Calculated properties

According to an independent-particle absorption spectrum (r2SCAN, shifted to HSE06's gap), Sn2Ta2O7 (I4_1md) has a birefringence value (Δn) at λ = 589 nm of 0.075, a n at 589 nm of 2.58 and a calculated optical absorption edge minus bandgap of 0.16 eV.
At the an independent-particle absorption spectrum (r2SCAN+rVV10, shifted to HSE06's gap) level, germanium monosulfide (GeS) (Cmc2_1) shows a birefringence value (Δn) at λ = 589 nm of 1.577, a n at 589 nm of 5.36 and a calculated optical absorption edge minus bandgap of 0.01 eV. When GeS (Pnma) is measured, the refractive index is 3.267 (at 589 nm).
According to an independent-particle absorption spectrum (r2SCAN, shifted to HSE06's gap), Hg8Sb3O4F15 (P1) has a birefringence value (Δn) at λ = 589 nm of 0.515, a n at 589 nm of 1.90 and a calculated optical absorption edge minus bandgap of 0.00 eV.
At the an independent-particle absorption spectrum (r2SCAN+rVV10, shifted to HSE06's gap) level, germanium disulfide (GeS2) (P4_2/nmc) shows a birefringence value (Δn) at λ = 589 nm of 0.014, a n at 589 nm of 2.54 and a calculated optical absorption edge minus bandgap of 0.33 eV. Experiment gives GeS2 (amorphous) a refractive index of 2.2 (at 589 nm).
According to an independent-particle absorption spectrum (r2SCAN+rVV10, shifted to HSE06's gap), Cd2Br5(CN) (Cm) has a birefringence value (Δn) at λ = 589 nm of 1.084, a n at 589 nm of 2.10 and a calculated optical absorption edge minus bandgap of 0.44 eV.